{"formula": "PtPS", "sg": "P2₁3", "xc": "r²SCAN", "interband ε_2 at 0.5 eV": 107, "interband ε_2 at 0.75 eV": 33, "interband ε_2 at 1 eV": 24, "interband ε_2 at 1.25 eV": 17, "interband ε_2 at 1.5 eV": 8.0, "interband ε_2 at 2 eV": 2.9}
{"formula": "NiBa₄O₆", "sg": "R3̄c", "case": "for T = 600 K", "xc": "r2SCAN+U", "median phonon MFP for thermal transport [nm]": 12, "median group velocity of heat-carrying phonons [km/s]": 2.2, "median phonon scattering time for heat-carrying modes [ps]": 5.2}
{"formula": "PtCoFe₂", "sg": "I4/mmm", "xc": "r²SCAN", "saturation magnetic polarisation J_s [T]": 1.90, "DOS spin polarization at E_F [%]": -63}
{"formula": "AlGa₃La₃", "sg": "P1̄", "case": "Sr_{La} center (next to 4 Al and 7 Ga), 1 of 12 replaced", "xc": "PBEsol", "energy of substitution [eV]": 0.59}
{"formula": "Os₃MoSc₂", "sg": "P3̄m1", "xc": "r2SCAN+rVV10", "E_form [eV/atom]": -0.32}
{"formula": "SnThLiP₃", "sg": "P3̄m1", "xc": "an optimally tuned hybrid (PBE-based)", "tuned fraction of short-range exact exchange [%]": 20.1, "quadratic spread of the Wannier function used to tune the functional [Å²]": 3.70}
{"formula": "Ta₉Au₂BiAg₈Cs₂₀Te₄₀", "sg": "F222", "xc": "r2SCAN+rVV10", "average volume per atom [Å^3/atom]": 40.1}
{"formula": "AgGa8Al2", "sg": "P4/mmm", "xc": "r²SCAN", "DOS at the Fermi level [per eV per atom]": 0.35}
{"formula": "IrCoY₂B₂N₂", "sg": "P4̄m2", "xc": "r²SCAN", "interband ε_2 at 0.5 eV": 12, "interband ε_2 at 0.75 eV": 19, "interband ε_2 at 1 eV": 29, "interband ε_2 at 1.25 eV": 28, "interband ε_2 at 1.5 eV": 15, "interband ε_2 at 2 eV": 10}
{"formula": "Sr2CuSn3", "sg": "Fmmm", "xc": "r²SCAN", "incompressibility [GPa]": 45}
{"formula": "In₂Zn₂NiPdNb₂", "sg": "P4̄m2", "xc": "BEEF-vdW", "E_form [eV/atom]": 0.02}
{"formula": "K2Te3", "sg": "Pnma", "case": "element: Te", "xc": "r2SCAN, with a core hole", "mean E_B(Te 3d5/2) with the core hole included [eV]": 572.41, "site-to-site spread in Te 3d5/2 binding energy (max − min) [eV]": 1.08}